{"formula": "Al₂BaGeS₆", "sg": "P1", "xc": "r2SCAN meta-GGA", "mean on site force constant (Ba) [N/m]": 27, "mean on site force constant (Al) [N/m]": 217, "mean on site force constant (Ge) [N/m]": 275, "mean on site force constant (S) [N/m]": 148}
{"formula": "CaNb2O6", "sg": "Pbam", "case": "holes", "xc": "r2SCAN+SOC", "Seebeck coefficient at 900 K (doping 1e+18 per cm³) [μV/K]": 793, "Seebeck coefficient at 900 K (doping 1e+19 per cm³) [μV/K]": 595, "Seebeck coefficient at 900 K (doping 1e+20 per cm³) [μV/K]": 397, "Seebeck coefficient at 900 K (doping 1e+21 per cm³) [μV/K]": 205}